First-principles data

| Compound | Symmetry | Method | Result |
|---|---|---|---|
| Hf3AlN (hafnium aluminum nitride) | Cmcm, No. 63 | PET-OMat-S (machine-learned potential) | unit cell volume 335.9 Å³; number of formula units Z 4 |
| As2 S1 Sc6 | C2/m, No. 12 | BEEF-vdW | volume of the unit cell 368.0 Å³; number of formula units Z 2 |
| intermetallic ScPd5 | Cmmm, No. 65 | r2SCAN meta-GGA | volume of the unit cell (Z = 2) 185.2 Å³ |
| ordered TiIn0.5Al0.5 | P4/mmm, No. 123 | vdW-DF2 | unit-cell volume (4 atoms) 74.31 Å³ |
| C3H5ClN2O | P21/c, No. 14 | rVV10 | unit cell volume 494.5 Å³; number of formula units Z 4; volume per atom 10.30 Å³ |
| intermetallic TiNbV4 | F-43m, No. 216 | DFT-LDA | unit cell volume 338.2 Å³; number of formula units Z 4 |
| SrAg2GaSi (strontium silver gallium silicide) | I4mm, No. 107 | AM05 | cell volume V 203.9 Å³; number of atoms in the cell 10 |
| intermetallic ZrTi3Pd2 | Amm2, No. 38 | r2SCAN meta-GGA | unit-cell volume 204.0 Å³; number of formula units Z 2 |